Task: estimate the r2SCAN+U result for MgMnVF6 (space group P42nm).
Answer: T_C 27 K, T_MFA 43 K, Curie–Weiss temperature -37 K, spin wave (SW) bandwidth W_SW 7.3 meV, spin-wave stiffness coefficient 43 meV Å² and magnetic exchange stiffness (A_ex) 0.32 pJ/m

Q: What does r²SCAN give for Ir1 La1 Mg1 O6 (space group P312)?
A: The T_C is 134 K, the T_MFA is 199 K, the Curie–Weiss temperature is 199 K and the spin wave (SW) bandwidth W_SW is 99 meV.

Task: estimate the r²SCAN result for O6 Pt1 Sr2 Zn1 (space group C2/m).
Answer: T_C 161 K, T_MFA 223 K, Curie–Weiss temperature 223 K and spin wave (SW) bandwidth W_SW 100 meV

Task: estimate the r2SCAN+U result for GaCrTiO6 (space group P42nm).
Answer: T_C 31 K, T_MFA 42 K, Curie–Weiss temperature 42 K, spin wave (SW) bandwidth W_SW 44 meV, spin-wave stiffness coefficient 78 meV Å² and magnetic exchange stiffness (A_ex) 0.35 pJ/m